monoclinic CrRbP2Se4S3 [C2] by r2SCAN+rVV10 => unit cell volume (22 atoms) 565.8 Å³
cubic Cs2SiCl6 [Fm-3m] by r2SCAN => cell volume 1079 Å³, number of atoms in the cell 36
cubic Ni3Mn4TlO12 [Im-3] by PBE+U => volume of the unit cell (Z = 2) 407.6 Å³
MgO by SCAN => unit cell volume 74.27 Å³, number of atoms in the cell 8, volume per atom 9.284 Å³
tetragonal V2O5 [I41] by r2SCAN => volume of the unit cell 652.4 Å³, number of formula units Z 4, volume per atom 23.30 Å³
tetragonal CuBa4NaC2O10 [I-42m] by PBEsol => volume of the conventional unit cell 512.5 Å³, number of atoms in the cell 36
Ag [Im-3m] by LDA => cell volume V (2 atoms) 32.52 Å³, volume per atom 16.26 Å³
rhombohedral WSSe [R3m] by LDA => unit cell volume (hexagonal axes) 163.3 Å³, number of formula units Z 3
rhombohedral ZnCd2MgTe4 [R3m] by r2SCAN+rVV10+SOC => unit cell volume (hexagonal axes) 783.7 Å³, number of atoms in the cell 24
cubic ordered Sr0.75Ca0.25 [Pm-3m] by PET-OMAD-S (machine-learned potential) => cell volume V 195.3 Å³, number of atoms in the cell 4, volume per atom 48.83 Å³
Ba3SiSe2S2O [Cm] by r2SCAN => volume of the unit cell 530.5 Å³, number of atoms in the cell 18
monoclinic C6H3Cl3 [C2/c] by r2SCAN+D3(BJ)+SOC => unit cell volume (Z = 4) 694.2 Å³